Simulation summary

r2SCAN+D4 gives LaVON2 in Pc a unit cell volume (Z = 2) of 120.1 Å³. r2SCAN predicts that B2 IrSc has a unit cell volume (Z = 1) of 33.20 Å³ and a volume per atom of 16.60 Å³. r2SCAN gives PbCs2Si in P-42c, No. 112 a unit cell volume of 2909 Å³ and a number of formula units Z of 16. SevenNet-l3i5 (machine-learned potential) predicts that GaBaO2F in P4/mmm, No. 123 has a cell volume V of 67.45 Å³ and a number of formula units Z of 1. vdW-DF3-opt2 predicts that orthorhombic dibarium silicate in Pnma, No. 62 has a volume of the conventional unit cell (Z = 4) of 442.7 Å³ and a volume per atom of 15.81 Å³. PBEsol gives LiTiNO in P-6m2 a cell volume V of 39.62 Å³, a number of formula units Z of 1 and a volume per atom of 9.906 Å³. r2SCAN+rVV10 gives Ga6CaSe10 in C2, No. 5 a volume of the unit cell of 1739 Å³ and a number of atoms in the cell of 68. PBEsol predicts that YNa2SbTe4 in P2/m, No. 10 has a conventional cell volume (Z = 1) of 246.7 Å³ and a volume per atom of 30.84 Å³. r2SCAN+D3(BJ)-ATM+SOC gives Sc4Ir2Rh in R-3m a unit-cell volume (hexagonal axes, 21 atoms) of 385.8 Å³. PBEsol gives BaRh2Sb2 in I4/mmm a unit-cell volume (Z = 2) of 239.6 Å³. BLYP predicts that Nb2CGa MAX phase in P63/mmc has a unit cell volume of 121.5 Å³, a number of atoms in the cell of 8 and a volume per atom of 15.19 Å³. r2SCAN gives Na2SeF6 in P-31m, No. 162 a unit cell volume of 119.7 Å³ and a number of atoms in the cell of 9. r2SCAN+D4 gives SrH2Se2 in C2/m a unit cell volume of 248.1 Å³ and a number of formula units Z of 2. r2SCAN gives K2Ra2BaO4 in Cm a unit-cell volume (Z = 2) of 440.8 Å³. RPBE predicts that InScAl2O6 in I-42m has a volume of the conventional unit cell (Z = 2) of 203.8 Å³. PET-OMAD-S (machine-learned potential) predicts that Sn2CuAu in P-3m1, No. 164 has a unit cell volume (4 atoms) of 81.11 Å³. r2SCAN+rVV10 predicts that LaBi5O9 in Cm has a conventional cell volume of 495.9 Å³ and a number of formula units Z of 2. r2SCAN predicts that SnCoY in Pnma, No. 62 has a unit cell volume of 252.8 Å³, a number of atoms in the cell of 12 and a volume per atom of 21.07 Å³. r2SCAN+rVV10 gives PdPtI4 in P-1 a volume of the unit cell of 395.9 Å³, a number of atoms in the cell of 12 and a volume per atom of 32.99 Å³. r2SCAN+rVV10 predicts that V5TaSe4 in Cmmm, No. 65 has a unit-cell volume (Z = 2) of 337.8 Å³. LDA predicts that ZrHf3O4S2Te2 in P1, No. 1 has a unit cell volume of 192.9 Å³ and a number of atoms in the cell of 12. r2SCAN predicts that BiAgO2 in P4mm, No. 99 has a conventional cell volume of 61.72 Å³ and a number of formula units Z of 1. PET-OMat-S (machine-learned potential) predicts that VCd2ScO6 in P4/mmm, No. 123 has a unit cell volume (10 atoms) of 122.9 Å³. HSE06 gives InLiF4 in Pbcn, No. 60 a volume of the unit cell of 282.5 Å³ and a number of formula units Z of 4.